rhombohedral Bi2S4Sn (space group R-3m, no. 166) by HSE06+D3 -> total magnetic moment per formula unit 0.00 μB
rhombohedral Al4CaIr2Ni (space group R-3m, no. 166) by DFT-r2SCAN -> net moment 0.63 μB/formula unit
tetragonal C2N4Si (space group P-4n2, no. 118) by DFT-r2SCAN -> total magnetic moment 0.00 μB per formula unit
anyuiite (AuPb2) by DFT-PBE -> total magnetic moment 0.00 μB/formula unit
monoclinic Fe2Ir5Rh3 (space group C2/m, no. 12) by DFT-r2SCAN -> magnetic moment 0.00 μB per formula unit
Y2HfCo9 (space group R-3m) by DFT-r2SCAN -> magnetic moment 11.80 μB per formula unit
rhombohedral Nb3U (space group R-3m, no. 166) by DFT-r2SCAN -> total moment μ_tot 0.49 μB per formula unit
cubic Mg3NiO4 (space group Pm-3m, no. 221) by r²SCANh -> net moment per formula unit 0.00 μB
trigonal Ag7AlF27Fe3Mg7O3 (space group P3, no. 143) by r²SCAN+U (remark: the magnetic order is undecided) -> magnetic moment per formula unit 5.00 μB
L10 NiPt (space group P4/mmm) by DFT-PBE -> magnetic moment 1.11 μB per formula unit
tetragonal CaCo2Ge2 (space group P4/nmm, no. 129) by DFT-r2SCAN -> net moment 0.00 μB/formula unit
tetragonal BO4V (space group I-4, no. 82) by r²SCAN+U -> total magnetic moment per formula unit 0.00 μB
monoclinic CuLi5O8P2 (space group P2_1/m, no. 11) by r²SCAN+U -> net moment 0.00 μB/formula unit
TiNb2C3 (space group C2/m) by r²SCAN+rVV10 -> net magnetic moment 0.00 μB per formula unit
tetragonal LaSr2Te3 (space group I4/mmm, no. 139) by DFT-r2SCAN -> net moment 0.00 μB/formula unit
monoclinic F6NbV (space group P2_1/c, no. 14) by r²SCAN+rVV10 -> magnetic moment 4.0 μB/formula unit
LiSrCuCl6 (space group P312) by DFT-HSE06 (remark: another spin order may be lower) -> total magnetic moment 2.00 μB/formula unit
hexagonal AsC2GeMn4 (space group P-6m2, no. 187) by DFT-HSE06 (remark: other calculations of this phase find no net moment) -> total magnetic moment 14.20 μB per formula unit
tetragonal Au2InY2 (space group P4/mbm, no. 127) by DFT-r2SCAN -> magnetic moment 0.00 μB per formula unit
Zr2Cu3Al (space group P63/mmc) by DFT-r2SCAN -> net magnetisation per formula unit 2.34 μ_B
triclinic C15H13Br2MnN3 (space group P-1, no. 2) by r²SCAN+rVV10 -> total spin moment 0.00 μB/formula unit
cubic Cu3GaSe4Ti (space group P-43m, no. 215) by DFT-r2SCAN -> magnetic moment 0.00 μB/formula unit
cubic MoO6Pb2Ti (space group Fm-3m, no. 225) by DFT (LDA) (remark: doubtful) -> total magnetic moment per formula unit 0.00 μB
tetragonal FeMnNi6 (space group P4/mmm, no. 123) by DFT-PBE -> magnetic moment 9.89 μB per formula unit